Simulation summary

Crystal	Space group	Method	Remark	Formation energy [eV atom⁻¹]
FrCu3S2	P-3m1	vdW-DF2	doubtful: it relaxed to a cell whose proportions differ from the given one's by over 8%	-0.72